First-principles data

1. HfZrGeSiO8 [I-4]: SevenNet-l3i5+D3(BJ) (machine-learned potential) unit cell volume (24 atoms) 244.6 Å³
2. Ti3ZrO8 [Pm, No. 6]: PBE unit cell volume 216.5 Å³, number of formula units Z 1, volume per atom 18.04 Å³
3. GaAl3PAs3 [P3m1, No. 156]: r2SCAN unit cell volume 177.8 Å³, number of atoms in the cell 8, volume per atom 22.23 Å³
4. Co2CrSe4 [P-42m, No. 111]: r2SCAN+rVV10 (remark: doubtful) unit cell volume 156.1 Å³, number of atoms in the cell 7, volume per atom 22.30 Å³
5. SrSn2Te3 [Pmc2_1, No. 26]: HSE06 unit cell volume 409.3 Å³, number of atoms in the cell 12
6. AlSiCN [P3m1, No. 156]: r2SCAN unit cell volume 41.56 Å³, number of formula units Z 1, volume per atom 10.39 Å³
7. Y3Au2CuAl3 [P-62m, No. 189]: r2SCAN+rVV10 unit cell volume (Z = 1) 180.4 Å³
8. NaAlSi [P4/nmm]: r2SCAN unit cell volume 123.7 Å³, number of formula units Z 2
9. Si2CGe [P3m1, No. 156]: vdW-DF3-opt1 unit cell volume 60.86 Å³, number of formula units Z 1
10. BiCuOI2 [R3m, No. 160]: HSE06+D3 unit cell volume (hexagonal axes, Z = 6) 737.1 Å³
11. GeSbTe [P-3m1, No. 164]: r2SCAN+rVV10 unit cell volume 532.3 Å³, number of formula units Z 6, volume per atom 29.57 Å³
12. YAuAg [I4mm, No. 107]: PBEsol unit cell volume 121.8 Å³, number of atoms in the cell 6
13. Mg2Zn2Se3Te [R3m]: HSE06 unit cell volume (hexagonal axes) 629.5 Å³, number of formula units Z 3, volume per atom 26.23 Å³
14. K3V3O6(AsO4)2 [P31m, No. 157]: r2SCAN unit cell volume (Z = 1) 329.3 Å³
15. HfMnIr2 [P4/mmm, No. 123]: r2SCAN unit cell volume (Z = 1) 62.36 Å³, volume per atom 15.59 Å³
16. SnTe [P6_3mc, No. 186]: r2SCAN+rVV10+SOC unit cell volume (8 atoms) 270.1 Å³
17. Ta2AlC [R-3m, No. 166]: HSE06 unit cell volume (hexagonal axes) 174.5 Å³, number of formula units Z 3
18. Ba3HfZr2O9 [P4/mmm, No. 123]: MACE-MPA-0 (machine-learned potential) unit cell volume 228.6 Å³, number of atoms in the cell 15
19. ScAuIn [P-62m, No. 189]: BLYP unit cell volume (9 atoms) 198.8 Å³
20. GeSi2 [Cm, No. 8]: PET-OMat-S (machine-learned potential) unit cell volume 513.4 Å³, number of formula units Z 8
21. Ba2HOI [Cmme, No. 67]: r2SCAN+rVV10 unit cell volume 560.6 Å³, number of formula units Z 4
22. Mg [Im-3m]: PBE+D3 unit cell volume 46.01 Å³, number of atoms in the cell 2
23. LiScPdSn [F-43m]: r2SCAN unit cell volume 273.9 Å³, number of formula units Z 4
24. SrPb [Cmcm, No. 63]: PET-MAD-S 1.6 (machine-learned potential) unit cell volume (8 atoms) 294.2 Å³